First-principles data

We ran r²SCAN on the calcium magnesium oxide CaMg$_3$O$_4$ (Cmmm) and found that its isochoric heat capacity (50 K) is 6.4 J/(mol K), its isochoric heat capacity (100 K) is 44.8 J/(mol K), its isochoric heat capacity (200 K) is 119.2 J/(mol K), its isochoric heat capacity (298 K) is 154.4 J/(mol K), its isochoric heat capacity (600 K) is 186.4 J/(mol K) and its isochoric heat capacity (1000 K) is 194.4 J/(mol K).
When MnAlO3 (P-1) is calculated with r2SCAN+U, the isochoric heat capacity (50 K) is 4.0 J/(mol K), the isochoric heat capacity (100 K) is 22.0 J/(mol K), the isochoric heat capacity (200 K) is 62.0 J/(mol K), the isochoric heat capacity (298 K) is 87.0 J/(mol K), the isochoric heat capacity (600 K) is 113.0 J/(mol K) and the isochoric heat capacity (1000 K) is 120.0 J/(mol K).
When antiperovskite Y$_3$InC is calculated with r²SCAN, the isochoric heat capacity (50 K) is 41.0 J/(mol K), the isochoric heat capacity (100 K) is 77.5 J/(mol K), the isochoric heat capacity (200 K) is 104.0 J/(mol K), the isochoric heat capacity (298 K) is 114.0 J/(mol K), the isochoric heat capacity (600 K) is 121.5 J/(mol K) and the isochoric heat capacity (1000 K) is 123.5 J/(mol K).
When Zn$_2$(PO$_4$)(OH) (P$\bar{1}$) is calculated with r²SCAN, the isochoric heat capacity (50 K) is 23.4 J/(mol K), the isochoric heat capacity (100 K) is 61.2 J/(mol K), the isochoric heat capacity (200 K) is 113.4 J/(mol K), the isochoric heat capacity (298 K) is 145.8 J/(mol K), the isochoric heat capacity (600 K) is 189.9 J/(mol K) and the isochoric heat capacity (1000 K) is 207.0 J/(mol K).
We ran r²SCAN on RbBS$_3$ (P2$_1$/c) and found that its isochoric heat capacity (50 K) is 35.0 J/(mol K), its isochoric heat capacity (100 K) is 58.0 J/(mol K), its isochoric heat capacity (200 K) is 86.0 J/(mol K), its isochoric heat capacity (298 K) is 101.0 J/(mol K), its isochoric heat capacity (600 K) is 117.0 J/(mol K) and its isochoric heat capacity (1000 K) is 122.0 J/(mol K).
We ran r2SCAN+rVV10 on the yttrium silver indium sulfide Y$_3$Ag$_4$InS$_8$ (R$\bar{3}$m) and found that its isochoric heat capacity (50 K) is 155 J/(mol K), its isochoric heat capacity (100 K) is 267 J/(mol K), its isochoric heat capacity (200 K) is 354 J/(mol K), its isochoric heat capacity (298 K) is 376 J/(mol K), its isochoric heat capacity (600 K) is 394 J/(mol K) and its isochoric heat capacity (1000 K) is 397 J/(mol K).
When the thallium manganese tin telluride Tl$_2$MnSnTe$_4$ (I$\bar{4}$2m) is calculated with r2SCAN+rVV10, the isochoric heat capacity (50 K) is 125.6 J/(mol K), the isochoric heat capacity (100 K) is 169.6 J/(mol K), the isochoric heat capacity (200 K) is 190.4 J/(mol K), the isochoric heat capacity (298 K) is 195.2 J/(mol K), the isochoric heat capacity (600 K) is 198.4 J/(mol K) and the isochoric heat capacity (1000 K) is 199.2 J/(mol K).
We ran r²SCAN on zinc-blende GaN (F-43m) and found that its isochoric heat capacity (50 K) is 3.6 J/(mol K), its isochoric heat capacity (100 K) is 12.8 J/(mol K), its isochoric heat capacity (200 K) is 26.0 J/(mol K), its isochoric heat capacity (298 K) is 34.8 J/(mol K), its isochoric heat capacity (600 K) is 45.0 J/(mol K) and its isochoric heat capacity (1000 K) is 48.0 J/(mol K). Experimentally, GaN (P63mc) has a heat capacity of 35.2 J/(mol K).
We ran r2SCAN+rVV10 on C3H3N3O2 (P21/c) and found that its isochoric heat capacity (50 K) is 29 J/(mol K), its isochoric heat capacity (100 K) is 53 J/(mol K), its isochoric heat capacity (200 K) is 81 J/(mol K), its isochoric heat capacity (298 K) is 110 J/(mol K), its isochoric heat capacity (600 K) is 179 J/(mol K) and its isochoric heat capacity (1000 K) is 223 J/(mol K).
When SrBi2Te4 (R-3m) is calculated with r2SCAN+rVV10, the isochoric heat capacity (50 K) is 106.4 J/(mol K), the isochoric heat capacity (100 K) is 151.2 J/(mol K), the isochoric heat capacity (200 K) is 168.0 J/(mol K), the isochoric heat capacity (298 K) is 171.5 J/(mol K), the isochoric heat capacity (600 K) is 173.6 J/(mol K) and the isochoric heat capacity (1000 K) is 174.3 J/(mol K).
We ran r2SCAN+rVV10 on the cesium lithium chloride CsLi$_2$Cl$_3$ (Pbcn) and found that its isochoric heat capacity (50 K) is 56.4 J/(mol K), its isochoric heat capacity (100 K) is 89.4 J/(mol K), its isochoric heat capacity (200 K) is 123.0 J/(mol K), its isochoric heat capacity (298 K) is 135.6 J/(mol K), its isochoric heat capacity (600 K) is 145.8 J/(mol K) and its isochoric heat capacity (1000 K) is 148.2 J/(mol K).
We ran r²SCAN on Ca$_5$SeS$_4$ (C2/m) and found that its isochoric heat capacity (50 K) is 45 J/(mol K), its isochoric heat capacity (100 K) is 139 J/(mol K), its isochoric heat capacity (200 K) is 212 J/(mol K), its isochoric heat capacity (298 K) is 231 J/(mol K), its isochoric heat capacity (600 K) is 245 J/(mol K) and its isochoric heat capacity (1000 K) is 248 J/(mol K).
When the zinc chromium oxide ZnCrO$_4$ (Cmcm) is calculated with r²SCAN, the isochoric heat capacity (50 K) is 17.4 J/(mol K), the isochoric heat capacity (100 K) is 49.2 J/(mol K), the isochoric heat capacity (200 K) is 88.8 J/(mol K), the isochoric heat capacity (298 K) is 109.2 J/(mol K), the isochoric heat capacity (600 K) is 135.0 J/(mol K) and the isochoric heat capacity (1000 K) is 143.4 J/(mol K).
When Hf2ZrPt4Sb4 (I-42m) is calculated with r²SCAN, the isochoric heat capacity (50 K) is 99 J/(mol K), the isochoric heat capacity (100 K) is 198 J/(mol K), the isochoric heat capacity (200 K) is 251 J/(mol K), the isochoric heat capacity (298 K) is 264 J/(mol K), the isochoric heat capacity (600 K) is 272 J/(mol K) and the isochoric heat capacity (1000 K) is 274 J/(mol K).
When NaSnP (P63mc) is calculated with r2SCAN+rVV10, the isochoric heat capacity (50 K) is 26.1 J/(mol K), the isochoric heat capacity (100 K) is 47.7 J/(mol K), the isochoric heat capacity (200 K) is 64.8 J/(mol K), the isochoric heat capacity (298 K) is 69.9 J/(mol K), the isochoric heat capacity (600 K) is 73.5 J/(mol K) and the isochoric heat capacity (1000 K) is 74.4 J/(mol K).
When orthorhombic Ca$_3$Mn$_2$O$_7$ (Cmc2$_1$) is calculated with r2SCAN+U, the isochoric heat capacity (50 K) is 22 J/(mol K), the isochoric heat capacity (100 K) is 84 J/(mol K), the isochoric heat capacity (200 K) is 182 J/(mol K), the isochoric heat capacity (298 K) is 232 J/(mol K), the isochoric heat capacity (600 K) is 278 J/(mol K) and the isochoric heat capacity (1000 K) is 292 J/(mol K).
We ran r²SCAN on CrVO4-type InPO4 (Cmcm) and found that its isochoric heat capacity (50 K) is 15.0 J/(mol K), its isochoric heat capacity (100 K) is 40.2 J/(mol K), its isochoric heat capacity (200 K) is 76.8 J/(mol K), its isochoric heat capacity (298 K) is 98.4 J/(mol K), its isochoric heat capacity (600 K) is 129.6 J/(mol K) and its isochoric heat capacity (1000 K) is 141.6 J/(mol K).
We ran r²SCAN on Ba2(NO3)(OH)3 (P-62m) and found that its isochoric heat capacity (50 K) is 64 J/(mol K), its isochoric heat capacity (100 K) is 118 J/(mol K), its isochoric heat capacity (200 K) is 172 J/(mol K), its isochoric heat capacity (298 K) is 203 J/(mol K), its isochoric heat capacity (600 K) is 246 J/(mol K) and its isochoric heat capacity (1000 K) is 265 J/(mol K).
We ran r2SCAN+rVV10 on the lanthanum indium sulfide LaInS$_3$ (P2$_1$/m) and found that its isochoric heat capacity (50 K) is 38.5 J/(mol K), its isochoric heat capacity (100 K) is 76.5 J/(mol K), its isochoric heat capacity (200 K) is 106.5 J/(mol K), its isochoric heat capacity (298 K) is 116.0 J/(mol K), its isochoric heat capacity (600 K) is 122.5 J/(mol K) and its isochoric heat capacity (1000 K) is 124.0 J/(mol K).
When the barium calcium palladium oxide Ba$_2$CaPd$_3$O$_6$ (Fmmm) is calculated with r²SCAN, the isochoric heat capacity (50 K) is 61 J/(mol K), the isochoric heat capacity (100 K) is 124 J/(mol K), the isochoric heat capacity (200 K) is 208 J/(mol K), the isochoric heat capacity (298 K) is 248 J/(mol K), the isochoric heat capacity (600 K) is 284 J/(mol K) and the isochoric heat capacity (1000 K) is 294 J/(mol K).
When Ba6PdSe5 (C2/m) is calculated with r2SCAN+rVV10, the isochoric heat capacity (50 K) is 172 J/(mol K), the isochoric heat capacity (100 K) is 256 J/(mol K), the isochoric heat capacity (200 K) is 287 J/(mol K), the isochoric heat capacity (298 K) is 294 J/(mol K), the isochoric heat capacity (600 K) is 298 J/(mol K) and the isochoric heat capacity (1000 K) is 299 J/(mol K).
When the barium phosphide BaP$_3$ (C2/m) is calculated with r2SCAN+rVV10, the isochoric heat capacity (50 K) is 26.8 J/(mol K), the isochoric heat capacity (100 K) is 51.6 J/(mol K), the isochoric heat capacity (200 K) is 77.6 J/(mol K), the isochoric heat capacity (298 K) is 88.0 J/(mol K), the isochoric heat capacity (600 K) is 96.4 J/(mol K) and the isochoric heat capacity (1000 K) is 98.4 J/(mol K).
When NbSn$_2$ intermetallic (Fddd) is calculated with r²SCAN, the isochoric heat capacity (50 K) is 31.2 J/(mol K), the isochoric heat capacity (100 K) is 55.5 J/(mol K), the isochoric heat capacity (200 K) is 68.7 J/(mol K), the isochoric heat capacity (298 K) is 72.0 J/(mol K), the isochoric heat capacity (600 K) is 74.1 J/(mol K) and the isochoric heat capacity (1000 K) is 74.7 J/(mol K).
We ran r²SCAN on calcium ferrite-type SrSc$_2$O$_4$ and found that its isochoric heat capacity (50 K) is 13.3 J/(mol K), its isochoric heat capacity (100 K) is 50.4 J/(mol K), its isochoric heat capacity (200 K) is 110.6 J/(mol K), its isochoric heat capacity (298 K) is 139.3 J/(mol K), its isochoric heat capacity (600 K) is 164.5 J/(mol K) and its isochoric heat capacity (1000 K) is 170.8 J/(mol K).